DFT results

At the MACE-MPA-0 (machine-learned potential) level, cubic NiFe [Pm-3m, No. 221] shows a unit cell volume (2 atoms) of 23.49 Å³ and a volume per atom of 11.75 Å³.
According to PET-OMat-S (machine-learned potential), tetragonal NbCoGa2 [P4/mmm, No. 123] has a unit-cell volume of 57.34 Å³, a number of atoms in the cell of 4 and a volume per atom of 14.33 Å³.
According to r2SCAN, tetragonal CsNbO2F2 [I4/mcm, No. 140] has a unit cell volume of 2118 Å³ and a number of atoms in the cell of 120.
At the r2SCAN level, hexagonal HfS (hafnium monosulfide) [P6_3/mmc, No. 194] shows a cell volume (Z = 2) of 67.82 Å³.
According to PET-OMAD-S (machine-learned potential), orthorhombic Cs2CaTe2 [Ibam, No. 72] has a unit cell volume (20 atoms) of 966.1 Å³.
At the SevenNet-l3i5 (machine-learned potential) level, orthorhombic CdZnO2 [Pmc2_1, No. 26] shows a cell volume of 116.8 Å³ and a number of formula units Z of 2.
At the PBEsol level, Rb2LiIrCl6 [I4/m] shows a unit cell volume of 472.0 Å³, a number of atoms in the cell of 20 and a volume per atom of 23.60 Å³.
According to HSE06, orthorhombic CuSbSF2 [Cmcm, No. 63] has a cell volume (Z = 4) of 357.4 Å³.
According to r2SCAN, orthorhombic Na2(SH)(SeH) [Pmc2_1, No. 26] has a volume of the unit cell of 283.0 Å³ and a number of formula units Z of 2.
According to r2SCAN, trigonal MoAlGe [P3_212, No. 153] has a volume of the conventional unit cell of 134.3 Å³ and a number of atoms in the cell of 9.
At the MACE-MPA-0 (machine-learned potential) level, Rh3Ag4 [I4/mmm] shows a cell volume (Z = 2) of 228.3 Å³.
According to r2SCAN, tetragonal ScZr5Ru4 [P4/mmm, No. 123] has a cell volume (10 atoms) of 184.8 Å³.
According to r²SCAN+rVV10, rhombohedral Sc3TiMnP5 [R3m, No. 160] has a unit cell volume (hexagonal axes) of 514.2 Å³ and a number of formula units Z of 3.
According to SCAN, cubic La3SnP4 [Pm-3m, No. 221] has a unit-cell volume of 215.0 Å³ and a number of formula units Z of 1.
According to TM, monoclinic WAlO4 [C2/m, No. 12] has a volume of the conventional unit cell of 239.9 Å³ and a number of formula units Z of 4.
According to r2SCAN, monoclinic CuAl3 [C2/c, No. 15] has a conventional cell volume of 235.0 Å³ and a number of atoms in the cell of 16.